{"compound": "orthorhombic Ir2CaC2", "space_group": "Fddd", "method": "MACE-MPA-0 (machine-learned potential)", "unit cell volume [Å³]": 562.5, "number of atoms in the cell": 40}
{"compound": "Sc2SeTe", "space_group": "C2/m", "method": "DFT-PBEsol", "conventional cell volume (8 atoms) [Å³]": 175.7}
{"compound": "PtSe2", "space_group": "R-3m", "method": "rev-vdW-DF2", "cell volume V (hexagonal axes) [Å³]": 205.2, "number of atoms in the cell": 9}
{"compound": "hexagonal GaV4GeC2", "space_group": "P-6m2", "method": "DFT-r2SCAN", "cell volume V [Å³]": 94.00, "number of atoms in the cell": 8}
{"compound": "SrCu4Sn", "space_group": "F-43m", "method": "DFT-r2SCAN", "unit cell volume [Å³]": 398.9, "number of formula units Z": 4}
{"compound": "tetragonal TiScN2", "space_group": "P4/mmm", "method": "DFT-PBE", "unit cell volume (4 atoms) [Å³]": 41.89}
{"compound": "Ruddlesden-Popper strontium orthotitanate", "method": "DFT-PBEsol", "conventional cell volume [Å³]": 188.1, "number of formula units Z": 2, "volume per atom [Å³]": 13.44}
{"compound": "tetragonal AgPt2W", "space_group": "P4/mmm", "method": "DFT-r2SCAN", "unit-cell volume [Å³]": 63.04, "number of atoms in the cell": 4}
{"compound": "K2PdC2", "space_group": "P-3m1", "method": "PET-OMat-S (machine-learned potential)", "cell volume V [Å³]": 123.4, "number of formula units Z": 1}
{"compound": "orthorhombic Mn6NbTa2Ti3Ge5Si", "space_group": "Amm2", "method": "DFT-r2SCAN", "unit cell volume [Å³]": 539.6, "number of formula units Z": 2}
{"compound": "orthorhombic Sc2LiKSe4", "space_group": "Cmcm", "method": "r2SCAN+rVV10", "volume of the unit cell [Å³]": 735.4, "number of formula units Z": 4}
{"compound": "tetragonal Sn4SSe2Te", "space_group": "P4mm", "method": "PET-MAD-S 1.6 (machine-learned potential)", "volume of the unit cell [Å³]": 231.5, "number of atoms in the cell": 8}
{"compound": "rhombohedral actinium nitride", "space_group": "R3m", "method": "optB86b-vdW", "conventional cell volume (hexagonal axes) [Å³]": 125.8, "number of formula units Z": 3}
{"compound": "CaBe2N2", "space_group": "I4/mcm", "method": "DFT-PBE", "unit cell volume [Å³]": 213.6, "number of atoms in the cell": 20}
{"compound": "orthorhombic scandia", "space_group": "Pbcn", "method": "SCAN", "conventional cell volume [Å³]": 226.6, "number of formula units Z": 4}
{"compound": "hexagonal Mg35ThB72", "space_group": "P6/mmm", "method": "DFT (LDA)", "unit cell volume [Å³]": 1009, "number of formula units Z": 1}
{"compound": "primitive-mixed CuAu CZTS", "method": "DFT-r2SCAN", "volume of the unit cell [Å³]": 158.3, "number of formula units Z": 1}
{"compound": "monoclinic NiFrO2", "space_group": "C2/m", "method": "r2SCAN+U", "volume of the unit cell [Å³]": 367.7, "number of formula units Z": 4, "volume per atom [Å³]": 22.98}
{"compound": "monoclinic Al2Au8Ge", "space_group": "C2/m", "method": "DFT-r2SCAN", "cell volume V (22 atoms) [Å³]": 380.6, "volume per atom [Å³]": 17.30}
{"compound": "rhombohedral SnCd2GeO6", "space_group": "R3", "method": "MACE-MPA-0 (machine-learned potential)", "unit cell volume (hexagonal axes) [Å³]": 380.6, "number of atoms in the cell": 30}
{"compound": "tetragonal calcium titanate", "space_group": "P4mm", "method": "DFT-PBE", "remark": "doubtful: it relaxed to a cell whose proportions differ from the given one's by over 8%", "volume of the unit cell [Å³]": 63.08, "number of formula units Z": 1}
{"compound": "orthorhombic Cs2P3", "space_group": "Fmmm", "method": "vdW-DF3-opt1", "unit cell volume (40 atoms) [Å³]": 1365}
{"compound": "orthorhombic lanthanum monosilicide", "space_group": "Cmcm", "method": "HISS+SOC", "volume of the conventional unit cell [Å³]": 408.8, "number of formula units Z": 8, "volume per atom [Å³]": 25.55}
{"compound": "tetragonal Ag8Pd", "space_group": "I4/mmm", "method": "PET-MAD-S 1.6 (machine-learned potential)", "unit cell volume (Z = 2) [Å³]": 309.3}
{"compound": "rhombohedral Sn2Sr3GeF18", "space_group": "R32", "method": "GAM", "volume of the conventional unit cell (hexagonal axes, 72 atoms) [Å³]": 1235}
{"compound": "InAlO3", "space_group": "R32", "method": "PET-MAD-S 1.6 (machine-learned potential)", "unit-cell volume (hexagonal axes) [Å³]": 315.9, "number of atoms in the cell": 30}
{"compound": "Ba8Sc2Cr4Hf5V2As2O20", "space_group": "P4/mmm", "method": "DFT-PBEsol", "conventional cell volume [Å³]": 647.1, "number of atoms in the cell": 43}
{"compound": "monoclinic CdRbSbS3", "space_group": "P21/m", "method": "r2SCAN+rVV10", "unit-cell volume (12 atoms) [Å³]": 356.0}
{"compound": "orthorhombic AlGaHf", "space_group": "Imma", "method": "DFT-HSE06", "conventional cell volume [Å³]": 202.9, "number of formula units Z": 4, "volume per atom [Å³]": 16.91}
{"compound": "cubic LiRh7", "space_group": "Fm-3m", "method": "r2SCAN+D3(BJ)-ATM+SOC", "cell volume V [Å³]": 427.6, "number of formula units Z": 4, "volume per atom [Å³]": 13.36}
{"compound": "rhombohedral CdSiBr6", "space_group": "R-3", "method": "PET-MAD-S 1.6 (machine-learned potential)", "unit cell volume (hexagonal axes) [Å³]": 649.8, "number of atoms in the cell": 24, "volume per atom [Å³]": 27.07}
{"compound": "ScNb2O6", "space_group": "P42/mnm", "method": "DFT-r2SCAN", "unit cell volume [Å³]": 213.8, "number of atoms in the cell": 18}